Computed values

crystal  symmetry  theory  result
ZnThN₂  Cmc2₁  r²SCAN+rVV10  unit-cell volume 262.7 Å³; number of atoms in the cell 16
LuCuHgSe₃  R3m  PBE  unit-cell volume (hexagonal axes) 462.1 Å³; number of atoms in the cell 18
B35 CoSn  -  r²SCAN  unit-cell volume (6 atoms) 102.7 Å³
Cd₄Te₂SeS  Pm  r²SCAN+rVV10  unit-cell volume 243.9 Å³; number of formula units Z 1
Rb₃In₃RhO₈  R3̄m  r²SCAN  unit-cell volume (hexagonal axes) 715.1 Å³; number of atoms in the cell 45
Fe₂CoNi  R3m  PBE  unit-cell volume (hexagonal axes) 136.7 Å³; number of formula units Z 3
Pb₂YNbO₆  Fm3̄m  PBEsol  unit-cell volume (Z = 4) 577.3 Å³; volume per atom 14.43 Å³
HfZr2TiO8  I-42m  MACE-MPA-0 (machine-learned potential)  unit-cell volume 273.4 Å³; number of formula units Z 2
BaSrHgGe  P4̄3m  PBEsol  unit-cell volume (Z = 4) 490.0 Å³
Eu₅Ni₆Pb₄Sn₁₄  F4̄3m  PBE+U  unit-cell volume (Z = 4) 2878 Å³
C₆H₁₂Bi₂O₈  P1̄  r²SCAN+D3(BJ)  unit-cell volume 322.1 Å³; number of formula units Z 1; volume per atom 11.50 Å³
InAlAsSb  P3m1  CHGNet 0.3.0 (machine-learned potential)  unit-cell volume 235.3 Å³; number of formula units Z 2
LuGaCl₆  C2  PET-MAD-S 1.6+D3(BJ) (machine-learned potential)  unit-cell volume 407.2 Å³; number of formula units Z 2
InB3As4  P-43m  MS2  unit-cell volume (8 atoms) 135.2 Å³; volume per atom 16.89 Å³
W₃Si₂  P4/mbm  HSE06  unit-cell volume 141.9 Å³; number of formula units Z 2
Sc₂Zr₄In₃C₃  C2/c  r²SCAN  unit-cell volume 884.2 Å³; number of atoms in the cell 48; volume per atom 18.42 Å³
Ba₂PF  Pca2₁  r²SCAN  unit-cell volume 475.8 Å³; number of formula units Z 4
Pt₂In₃Ga  P4̄m2  PET-OMAD-S (machine-learned potential)  unit-cell volume 123.6 Å³; number of atoms in the cell 6; volume per atom 20.60 Å³
Sr₂Pd₆AlAs  R3̄m  r²SCAN  unit-cell volume (hexagonal axes) 633.3 Å³; number of atoms in the cell 30
CsRbAg6Te4  C2/m  HISS+SOC  unit-cell volume (24 atoms) 941.0 Å³
La2Ag4AlCdIn2  P4mm  MACE-MPA-0 (machine-learned potential)  unit-cell volume 243.8 Å³; number of formula units Z 1; volume per atom 24.38 Å³
PbZn15Be16Se32  I-4  B3LYP  unit-cell volume (Z = 2) 2689 Å³
palladosilicide (Pd₂Si)  -  LDA  unit-cell volume 122.0 Å³; number of atoms in the cell 9
In4Ga2NAs5  C2  PBE+D3(BJ)  unit-cell volume (Z = 2) 581.5 Å³
TaMo₃S₈  P6̄m2  PBE+D3(BJ)  unit-cell volume (Z = 1) 211.5 Å³; volume per atom 17.63 Å³
MnPd₄  I4/m  r²SCAN  unit-cell volume 149.4 Å³; number of atoms in the cell 10
WMn₃B₄  Pm  r²SCAN  unit-cell volume 72.48 Å³; number of atoms in the cell 8; volume per atom 9.060 Å³
Zn₂STe  R3m  PBE  unit-cell volume (hexagonal axes, 12 atoms) 295.4 Å³; volume per atom 24.62 Å³
CsLiO₂Cl  Cm  HSE06  unit-cell volume (Z = 2) 242.6 Å³; volume per atom 24.26 Å³
Al₃B₂As₅  Imm2  HSE06  unit-cell volume (Z = 2) 377.4 Å³; volume per atom 18.87 Å³
SnGe  Fmmm  PET-OMAD-S (machine-learned potential)  unit-cell volume 364.7 Å³; number of atoms in the cell 16
Hf₂O  P3̄m1  N12  unit-cell volume (3 atoms) 44.62 Å³